Simulation summary

- PtSn2O6(111) (#136): r²SCAN (remark: may be polar) surface energy 1.76 J/m²
- Ta4Ir2N (Fd-3m), (110) surface: r²SCAN surface energy 2.67 J/m²
- TlInO4H2(0001) (#166): r2SCAN+rVV10 (remark: may be polar) surface energy 1.54 J/m²
- RuPt7(311) (#225): r²SCAN surface energy 2.07 J/m²
- ScHg2Sn(001) (#123): r2SCAN+rVV10 surface energy 0.88 J/m²
- KLiBeF4 (P63), (10-10) surface: r²SCAN surface energy 0.50 J/m²
- monoclinic N2O4(21-1): r2SCAN+rVV10 surface energy 0.15 J/m²
- Sc4NiZn(100) (#216), no spin: r²SCAN surface energy 1.50 J/m²
- chalcopyrite CdSiSb2(116): r2SCAN+rVV10 surface energy 0.65 J/m²
- CaLaCrTiO6 (Pc), (010) surface: r2SCAN+U surface energy 1.41 J/m²
- Cs2Mg2(SO4)3(111) (#198): r²SCAN surface energy 0.52 J/m²
- Sc2Te3(010) (#12), 6.1 Å film: LDA (remark: doubtful: it includes the strain energy of another functional's geometry) surface energy 0.55 J/m²
- WC-type RuB(10-10): r²SCAN surface energy 2.75 J/m²
- Ca3Mg4La(110) (#123), 8.3 Å film: r²SCAN surface energy 0.68 J/m²
- ZrCrSi(001) (#62), terminated by Zr over Si: r²SCAN surface energy 2.35 J/m²
- cubic BaTiO3 (Pm-3m), (100) surface: r²SCAN surface energy 1.14 J/m²
- Nb2CS2 (R-3m), (0001) surface, ending in S over Nb: r2SCAN+rVV10 surface energy 0.21 J/m²
- BaPd3Bi2 (C2/m), (40-1) surface: r²SCAN surface energy 0.73 J/m²
- NaLa(O2)2(001) (#7): r²SCAN surface energy 0.43 J/m²
- Sr2Mn2SnO8(110) (#12), 15.5 Å film: r2SCAN+rVV10 (remark: doubtful: it includes the strain energy of another functional's geometry) surface energy 1.05 J/m²
- FrCrSe2 (R-3m), (11-20) surface, 7.7 Å film: HSE (remark: doubtful: it includes the strain energy of another functional's geometry) surface energy 0.28 J/m²
- Sn2O3(20-1) (#12), terminated by Sn over O: r2SCAN+rVV10 surface energy 0.19 J/m²
- CaLaCoNbO6(10-1) (#7): r²SCAN surface energy 1.28 J/m²
- In2GeS (I-42d), (211) surface: r2SCAN+rVV10 surface energy 0.67 J/m²